Calculated properties

Rb2VW3O12 (C2/m) was studied in r2SCAN+U, where its E_above_hull equals 14 meV/atom and its mass density equals 6.05 g/cm3.
Experimentally, Pb6(AsO4)(B(AsO4)4) (phase not stated) has a density of 6.476 g/cm³ (single crystal, X-ray density). Pb6(BAs4O16)(AsO4) (P-4) was studied in DFT (r2SCAN), where its E_above_hull equals 0.0 meV/atom, its cohesive energy of the solid equals 4.48 eV/atom, its mass density equals 6.36 g/cm3 and its formation energy per atom including spin-orbit coupling equals -1.465 eV/atom.